First-principles data

| Formula | Space group | Method | Result |
|---|---|---|---|
| trigonal Ba3Lu2MoO9 | P-3m1 | r2SCAN shifted to the HSE06 gap | direct absorption edge (α = 1 μm⁻¹) 3.22 eV; calculated absorption onset relative to the band gap 0.13 eV; direct absorption edge (α = 10 μm⁻¹) 3.91 eV; α at 589 nm (direct transitions only) 0.00 per μm; theoretical maximum power conversion efficiency of a 0.5 μm thick solar cell from direct absorption 2.7 % |
| orthorhombic Mg2AgSn2 | Cmmm | r2SCAN | dip position in the reflection spectrum 440 nm; reflectivity at the dip 78 % |
| monoclinic Co2Ni5 | C2/c | r2SCAN+DMFT at 600 K with a fixed double counting | spectral weight on magnetic ions normalised to the total at the poorer edge of the DMFT energy gap, assigned 0 if there is no gap or a broad band sets it 0.00 % |
| monoclinic CaAgSn2S4 | P2/m | r2SCAN | electronic density of states at the Fermi level N(EF) 0.23 per eV per atom |
| BiCoSbO6 | P42nm | r2SCAN+U | zz component of the Bi electric-field-gradient tensor in its principal axis system 11.7 ×10²¹ V/m²; bismuth electric field gradient (EFG) asymmetry parameter 0.88; abs(CQ) for Bi 119 MHz; Bi NQR frequency ν_NQR (highest line) 18.6 MHz; zz component of the Co electric-field-gradient tensor in its principal axis system -11.6 ×10²¹ V/m²; cobalt electric field gradient (EFG) asymmetry parameter 0.06 |
| tetragonal Ir2Ni4In2BC | I4/mmm | HSE06 | atomic volume 12 Å³ per atom |
| Mg3Ni2Ga9 | Immm | r2SCAN | interband contribution to ε2 at 3 eV 22; interband contribution to ε2 at 5 eV 6.3 |
| orthorhombic Ni3Cr2O8 | C2221 | PBEsol+U | ε_inf 8.61; ionic contribution to the dielectric constant 5.80; refractive index (RI) 2.93; birefringence magnitude 0.224; reflectivity below the band gap 0.242; electronic part of the polarisability (αel) 23.4 Å³ per formula unit |